Simulation summary

indium zirconium telluride (InZr₄Te₈) (P3̄m1, trigonal), (0001) surface plane | DFT-r2SCAN | work function: 4.3 eV
BaAl₂SiSn (P3m1, trigonal) | DFT-HSE06 | lowest optical phonon at the zone centre (negative if imaginary): 38.98 cm⁻¹
ThIr₅(0001)/Sr₂Ge(100) interface | r2SCAN+rVV10 | shortest distance across: 2.57 Å | interface dipole: 3.33 eV
Ba2Zn3Sb2O2 (I4/mmm) | DFT-r2SCAN | states at the Fermi level per eV per atom of its element (Ba 5d): 0.009 | states at the Fermi level per eV per atom of its element (Zn 3d): 0.002 | states at the Fermi level per eV per atom of its element (Sb 5s): 0.00 | states at the Fermi level per eV per atom of its element (Sb 5p): 0.087 | states at the Fermi level per eV per atom of its element (O 2p): 0.002
rubidium praseodymium sulfide (RbPrS₂) (R3̄m, rhombohedral) | r2SCAN+rVV10 (remark: 4f levels left out) | theoretical least direct gap: 2.93 eV
film of InGaAs₂(100) [zincblende (110)] on ZnSnP₂(110) | r2SCAN+rVV10 (remark: not checked against measurements) | valence offset (film less substrate): 0.36 eV | conduction offset (film less substrate): -0.69 eV
gallium aluminum nitride (Ga₅AlN₆) (Pm, monoclinic), neutral vacancy on the Ga sublattice (site 5 of 5), supercell of 24 atoms | DFT-PBEsol | net spin moment of the cell: 1 μB | largest spin moment on one atom: 0.501 μB
C₁₃H₁₆N₂O₃Pd (P1̄, triclinic) | r2SCAN+rVV10 | mean Bader charge (N): -1.36 e | mean Bader charge (H): 0.09 e | mean Bader charge (Pd): 0.75 e | mean Bader charge (C): 0.32 e | mean Bader charge (O): -1.21 e